Simulation summary

Formula; Symmetry; Method; Volume of the unit cell [Å³]; Number of atoms in the cell
N8Nb2TeTi6; Cmmm; DFT (r2SCAN); 430.4; 34